SevenNet-l3i5 (machine-learned potential) predicts that the scandium gallium aluminum oxide ScGa2AlO6 (R3, rhombohedral) has a unit cell volume (hexagonal axes, 30 atoms) of 303.9 Å³. DFT (r2SCAN) gives the chromium iron germanide CrFe2Ge3 (Cmmm, orthorhombic) a unit cell volume of 178.6 Å³ and a number of formula units Z of 2. r2SCAN+rVV10 gives ordered BeTe0.5Se0.5 (I-42d, tetragonal) a volume of the conventional unit cell (16 atoms) of 313.8 Å³ and a volume per atom of 19.61 Å³. DFT (r2SCAN) gives KB6 (potassium hexaboride) (Pm-3m, cubic) a conventional cell volume of 74.76 Å³, a number of atoms in the cell of 7 and a volume per atom of 10.68 Å³. DFT (PBEsol) gives Sc2SnTeSe4 (P1) a cell volume (8 atoms) of 243.2 Å³. DFT (PBEsol) predicts that ordered Mg0.25Cd0.75S (P-43m, cubic) has a unit cell volume (8 atoms) of 193.9 Å³ and a volume per atom of 24.24 Å³. RPBE predicts that FeB4 (Pnnm) has a cell volume of 72.49 Å³ and a number of formula units Z of 2. PET-OMAD-S (machine-learned potential) predicts that SrLi2SiTe4 (I-42m, tetragonal) has a conventional cell volume (Z = 2) of 464.1 Å³. DFT (PBEsol) gives the calcium copper nickel phosphide CaCuNiP2 (I-4m2, tetragonal) a volume of the unit cell of 143.0 Å³ and a number of formula units Z of 2. DFT (PBEsol) predicts that ordered In1.5Al0.5O3 (Cm, monoclinic) has a unit cell volume of 247.3 Å³ and a number of atoms in the cell of 20. DFT (r2SCAN) predicts that the copper scandium sulfide CuSc5S8 (F-43m, cubic) has a unit cell volume (Z = 4) of 1183 Å³. DFT-LDA gives AuCu3-type YIn3 (Pm-3m, cubic) a unit cell volume (4 atoms) of 92.13 Å³.